First-principles data

With r²SCAN, we obtain for B2PSb in R3m a volume of the conventional unit cell (hexagonal axes) of 178.0 Å³ and a number of atoms in the cell of 12.